[SevenNet-l3i5 (machine-learned potential)] BaBiS2F in P4/nmm, (100) surface, 6.3 Å film: surface energy γ = 0.51 J m-2